Calculated properties

| Compound | Space group | System | Method | Result |
|---|---|---|---|---|
| monoclinic Cu2Ga2Te3Se | C2, no. 5 | - | AMSET without the carriers' screening of phonons (r2SCAN's bands fitted to HSE06's, with spin-orbit coupling) | n-type Seebeck coefficient S (10¹⁹ cm⁻³, 900 K, AMSET) -267 μV K⁻¹; Fröhlich scattering rate for electrons in the pristine material at 900 K 36.9 per ps |
| gamma′-V2O5 | Pnma, no. 62 | temperature: 900, bands: hse06, carriers: electrons, doping: 19 | AMSET without the carriers' screening of phonons (r2SCAN's bands fitted to HSE06's, with spin-orbit coupling) | n-type Seebeck coefficient S (10¹⁹ cm⁻³, 900 K, AMSET) -551 μV K⁻¹; peak n-type thermoelectric power factor S²σ at 900 K from AMSET 3.9 μW/(cm K²); (S²σ)_max along the best-performing axis (n-type, T = 900 K, AMSET) 10.0 μW/(cm K²); ratio of the maximum n-type power factor along the best axis to the worst-axis power factor at the same carrier concentration (AMSET, 900 K) 12.7; maximum figure of merit zT under electron doping at 900 K using an assumed lattice thermal conductivity 0.31 |
| monoclinic Rb2GaAlSn4 | P21, no. 4 | - | AMSET without the carriers' screening of phonons (r2SCAN's bands fitted to HSE06's, with spin-orbit coupling) | n-type Seebeck coefficient S (10¹⁹ cm⁻³, 900 K, AMSET) -363 μV K⁻¹; Fröhlich scattering rate for electrons in the pristine material at 900 K 22.4 per ps; POP share of the total electron scattering rate at 900 K (pure crystal) 82 % |
| LiZn2F5 | C2/c | temperature: 900, bands: hse06, carriers: electrons, doping: 19 | AMSET without the carriers' screening of phonons (r2SCAN's bands fitted to HSE06's, with spin-orbit coupling) | n-type Seebeck coefficient S (10¹⁹ cm⁻³, 900 K, AMSET) -349 μV K⁻¹; peak n-type thermoelectric power factor S²σ at 900 K from AMSET 1.4 μW/(cm K²); (S²σ)_max along the best-performing axis (n-type, T = 900 K, AMSET) 1.5 μW/(cm K²); ratio of the maximum n-type power factor along the best axis to the worst-axis power factor at the same carrier concentration (AMSET, 900 K) 1.1; maximum figure of merit zT under electron doping at 900 K using an assumed lattice thermal conductivity 0.11 |